Simulation summary

Compound; Symmetry; System; Functional; Result
BF6InMn; C2, #5; -; r2SCAN+U; "band gap pressure coefficient -494 meV/GPa; calculated change in band gap per unit volumetric strain 2.94 eV; calculated a_V (lowest direct gap) -3.94 eV; logarithmic derivative of the magnetic moment with respect to volume 0.00; bulk modulus B 6.0 GPa"
RhRuTi2; Fm-3m, #225; -; r²SCAN; cell volume per atom 14.6 Å³ per atom
Ca2FeO6Os; P21/m, #11; -; r2SCAN+U; cell volume per atom 11.4 Å³ per atom
CmHCl2; R3m, #160; temperature: 600 K; r2SCAN+rVV10; "κ_L,a 5.6 W m-1 K-1; lattice thermal conductivity along [010] 5.6 W m-1 K-1; LTC along the c-axis 0.57 W m-1 K-1"